Crystal	Symmetry	Case	Method	Remark	Highest optical phonon frequency at Γ [1/cm]
MgTaIr<sub>2</sub> intermetallic	P4/mmm	-	HSE	without LO-TO splitting	351
cesium protactinium iodide CsPaI<sub>6</sub>	R-3m	-	r²SCAN+rVV10	without LO-TO splitting	169
copper silver chloride Cu<sub>3</sub>AgCl<sub>4</sub>	I-42m	-1.6% biaxial strain in the (001) plane	GGA-PBEsol	without LO-TO splitting	254
CoCuIn	I4mm	-	WC	without LO-TO splitting	224
CV<sub>2</sub>	P-3m1	-	HSE12	without LO-TO splitting	716
Y2In2GaN5	R-3m	-0.75% biaxial strain in the (10-10) plane	r²SCAN	without LO-TO splitting	605
Sr<sub>18</sub>NiTi<sub>6</sub>Ge<sub>2</sub>O<sub>36</sub>	Fmmm	-	r²SCAN	without LO-TO splitting	809
lithium scandium oxide LiScO<sub>2</sub>	I-42d	-	GGA-PBEsol	without LO-TO splitting	652
yttrium scandium indium oxide Y<sub>2</sub>ScInO	P4/mmm	-	HSE	without LO-TO splitting	390
C8H10N2	P21/c	-	r²SCAN+rVV10	without LO-TO splitting	3092
cobalt silicide Co<sub>2</sub>Si	Fm-3m	on the lattice of Ir2Si	DFT-LDA	without LO-TO splitting	293
CsLu<sub>4</sub>Ga<sub>3</sub>Sn<sub>2</sub>O<sub>15</sub>	P3	-	r²SCANh	without LO-TO splitting	683
CaSc2ZrO6	R-3	-	GGA-PBEsol	without LO-TO splitting	621
ordered Sr<sub>1.5</sub>Ca<sub>0.5</sub>Ge	Ibam	-	r²SCAN	without LO-TO splitting	230
monoclinic InAlBAs3	Cm, #8	-	PET-MAD-S 1.6 (machine-learned potential)	without LO-TO splitting	591
NASICON-type Na<sub>4</sub>Fe<sub>2</sub>(PO<sub>4</sub>)<sub>3</sub>	-	-	r²SCAN+U	has imaginary modes; without LO-TO splitting	1067
rubidium potassium technetium oxide Rb<sub>2</sub>KTcO<sub>4</sub>	I-4	at 7.5 GPa	GGA-PBEsol	without LO-TO splitting	830
LiHgPS<sub>4</sub>	I-4	-	r²SCAN	without LO-TO splitting	543
barium tin oxide Ba<sub>2</sub>Sn<sub>3</sub>O<sub>8</sub>	C2/m	-	PBEsol+D3	without LO-TO splitting	595
RuRh<sub>2</sub>Pt intermetallic	I-4m2	+1% uniaxial strain along [001]	r²SCAN	without LO-TO splitting	210
2H-YCuO<sub>2</sub>	-	-	GGA-PBEsol	without LO-TO splitting	730
VPb<sub>2</sub> intermetallic	Fddd	-	SevenNet-l3i5 (machine-learned potential)	without LO-TO splitting	214
MgSeO<sub>4</sub>	I-4	+0.75% biaxial strain in the (001) plane	GGA-PBEsol	without LO-TO splitting	885
barium magnesium titanium selenide BaMgTiSe<sub>4</sub>	P4/nbm	-	r²SCAN	without LO-TO splitting	381
MgCdZn3S5	R3m	-1% biaxial strain in the (0001) plane	r²SCAN	without LO-TO splitting	404
ordered Zn<sub>2</sub>Se<sub>0.5</sub>S<sub>0.5</sub>Po	I-4	-	GGA-PBEsol	without LO-TO splitting	286
ordered Ba<sub>1.5</sub>Sr<sub>0.5</sub>CaMoO<sub>6</sub>	P-4m2	-	r²SCAN	has imaginary modes; without LO-TO splitting	823
ordered AlP<sub>0.75</sub>As<sub>0.25</sub>	P-4m2	-1% biaxial strain in the (001) plane	HSE	without LO-TO splitting	481
zinc vanadium oxide ZnVO<sub>3</sub>	Cmcm	-	HSE	without LO-TO splitting	1010
LiCdPTe<sub>4</sub>	I-4	-0.8% uniaxial strain along [110]	GGA-PBEsol	without LO-TO splitting	353
strontium yttrium gold selenide SrYAuSe<sub>3</sub>	P2<sub>1</sub>/m	-	r²SCAN+rVV10	has imaginary modes; without LO-TO splitting	206
NaLiNi(PO<sub>4</sub>)F	P2<sub>1</sub>/c	-	r²SCAN+U	without LO-TO splitting	1133